First-principles data

β′-AuZn by PBEsol, quasi-harmonic to first order -> PBEsol coefficient of linear thermal expansion (CLTE) at 300 K, averaged over the three axes 23.4 ppm/K, mode-averaged Grüneisen parameter at 300 K calculated with the PBEsol functional 3.70 [experimental value: linear thermal expansion coefficient 19.9 10⁻⁶/K (298 K)]
TaNiB2 (Pnma) by PBEsol, quasi-harmonic to first order -> PBEsol coefficient of linear thermal expansion (CLTE) at 300 K, averaged over the three axes 6.2 ppm/K, average linear thermal expansion coefficient from 300 to 1000 K calculated with PBEsol 7.6 ppm/K, mode-averaged Grüneisen parameter at 300 K calculated with the PBEsol functional 1.70, isochoric thermal pressure coefficient at 300 K calculated with the PBEsol functional 5.46 MPa/K